First-principles data

| Crystal | Space group | System | Functional | Remark | Result | measured |
|---|---|---|---|---|---|---|
| (10-11)-oriented NiFe4 surface | R-3m | 6.3 Å slab | MACE-MPA-0 (machine-learned potential) | - | surface energy 2.29 J m⁻² | - |
| weberite-type TaLa3O7 | - | -2% axial strain in the [010] direction | r²SCAN0+SOC | - | theoretical band gap 5.97 eV | unstrained TaLa3O7 (orthorhombic weberite, Cmcm): band gap 4.6 eV |
| YIn2Sc2N5 | C2/m | - | DFT (PBEsol) | - | theoretical band gap 1.36 eV | - |
| In4AsP3 | P-43m | - | r²SCAN + SOC | The undoped crystal's own electrons and holes change the coefficient by 10 μV/K or more up to 10¹⁸ per cm³ at 900 K, and the second set's often at heavier doping and lower temperature too. Those values hang on the gap, and on giving electrons and holes the same relaxation time. r2SCAN usually makes a gap too narrow. HSE06 gives these bands a gap of 1.10 eV | undoped electrical conductivity over relaxation time at 600 K 0.0018 ×10¹⁸ per Ω m s; undoped electrical conductivity over relaxation time at 900 K 0.043 ×10¹⁸ per Ω m s | - |
| wurtzite InSb | - | Zn substitutional on In | r²SCAN+rVV10 with HSE06 band edges | - | (0/-) acceptor level above the valence band 0.03 eV; (0/-) acceptor level below the conduction band 0.34 eV | InSb (F-43m): defect level above the valence band 10 meV (for Zn, acceptor), defect level above the valence band 9.86 meV (for Zn, acceptor, In site) |
| amorphous zirconium niobium zinc oxide (Nb/(Zr+Nb+Zn) = 0.31, Zn/(Zr+Nb+Zn) = 0.07) | - | - | r²SCAN+rVV10 | a learned potential made the glass | volumetric mass density 5.238 g/cm³; E 115.396 GPa; average coordination number of the cations 6.171; mean bond distance 2.081 Å; formation energy per atom -3.284 eV atom⁻¹ | - |
| V2Ni2SrO8 | I41cd | - | r²SCAN+U | - | slope of E_g versus pressure -22.2 meV/GPa; theoretical dE_g/d ln V 2.20 eV; theoretical volume deformation potential of the minimum direct band gap 2.19 eV; log-log slope of magnetic moment versus volume 0.10; inverse volume compressibility 99.2 GPa | - |
| SnNi6Ge | P-6m2 | - | r2SCAN meta-GGA | - | interband part of Im ε(ω) at a photon energy of 0.5 eV 73; interband part of Im ε(ω) at a photon energy of 0.75 eV 40; interband part of Im ε(ω) at a photon energy of 1 eV 36; interband part of Im ε(ω) at a photon energy of 1.25 eV 46; interband part of Im ε(ω) at a photon energy of 1.5 eV 30; interband part of Im ε(ω) at a photon energy of 2 eV 18 | - |
| Ti2Bi2O7 | C2/m | O vacancy, Wyckoff 8j, (x, y, z) = (0.23, 0.33, 0.74), defect E_f minimized over growth conditions | r²SCAN with HSE06 band edges | further charges may be stable | E_form (E_F at midgap) 0.46 eV | - |
| Pt4Zr3Sb4 | I-42m | - | HSE06 + SOC | - | intrinsic σ/τ along the a axis at 900 K 0.0023 ×10¹⁸ per Ω m s; conductivity-to-relaxation-time ratio (undoped, c direction, 600 K) 1.3e-05 ×10¹⁸ per Ω m s; conductivity-to-relaxation-time ratio (undoped, c direction, 900 K) 0.0022 ×10¹⁸ per Ω m s | - |
| Au8Ag2Cr | P-1 | - | r2SCAN meta-GGA | - | occupation n_3d per Cr atom 5.0; occupied Cr 3d band center relative to the Fermi level -1.61 eV; occupation n_4d per Ag atom 9.9; occupied Ag 4d band center relative to the Fermi level -4.66 eV; occupation n_5d per Au atom 9.8; occupied Au 5d band center relative to the Fermi level -4.41 eV | - |
| Ga2GeO5 | Pnnm | - | r2SCAN meta-GGA | - | ΔH_f -1.97 eV atom⁻¹ | - |